First-principles data

Calculations on the Pd-In-Ga compound Pd2InGa2 (Cm, no. 8) with DFT (r2SCAN) yield a cell volume V of 174.5 Å³, a number of formula units Z of 2 and a volume per atom of 17.45 Å³.
With DFT (r2SCAN), we obtain for alpha-calcium diphosphate a cell volume (Z = 4) of 572.9 Å³.
With rev-vdW-DF2, we obtain for Ge2PBr (Pmn21, no. 31) a cell volume of 187.1 Å³, a number of atoms in the cell of 8 and a volume per atom of 23.39 Å³.
With DFT (r2SCAN), we obtain for neptunium platinum silicide (NpPt2Si2) (P4/nmm, no. 129) a unit cell volume (Z = 2) of 175.4 Å³.